Simulation summary

1. Mg$_7$MnAs$_4$ [#111]: DFT-PBE unit cell volume 278.0 Å³, number of formula units Z 1
2. TiSb12O20 [I23]: r2SCANh unit cell volume 991.3 Å³, number of atoms in the cell 66
3. Li3Fe4CoO8 [P-1]: PBE+U unit-cell volume 152.5 Å³, number of atoms in the cell 16
4. AgAsSe2 [R-3m]: DFT (r2SCAN) conventional cell volume (hexagonal axes, 12 atoms) 257.2 Å³
5. KLi$_3$Ni$_4$F$_{12}$ [#204]: r2SCAN+U unit-cell volume (40 atoms) 428.4 Å³
6. MgAt$_2$ [#137]: DFT (LDA) volume of the unit cell 246.7 Å³, number of formula units Z 2
7. RuPdZnSn [#47]: DFT (r2SCAN) volume of the unit cell 61.44 Å³, number of atoms in the cell 4
8. Ni$_6$SiSb [#123]: DFT (r2SCAN) volume of the conventional unit cell 91.92 Å³, number of atoms in the cell 8
9. ThCo$_2$Ni$_3$ [#65]: DFT (r2SCAN) cell volume V (Z = 2) 167.2 Å³
10. MgInVCl$_6$ [#5]: r2SCAN+U+rVV10 unit cell volume (Z = 2) 472.7 Å³
11. TlCd [P4/mmm]: PET-OMat-S (machine-learned potential) (remark: doubtful: it relaxed to a cell whose proportions differ from the given one's by over 8%) unit cell volume (2 atoms) 56.02 Å³
12. PdCuZn$_2$ [#225]: GAM volume of the unit cell (16 atoms) 230.7 Å³, volume per atom 14.42 Å³